| Crystal | Symmetry | Functional | Result |
|---|---|---|---|
| Rb2NaVF6 | R-3m | r²SCAN+U | rms displacement at 298 K (F, c) 0.127 Å; rms displacement at 298 K (F, perpendicular to c) 0.124 Å |
| YCuSTe | R-3m | DFT-HSE06 | lowest optical phonon at the zone centre (negative if imaginary) 28.52 cm⁻¹ |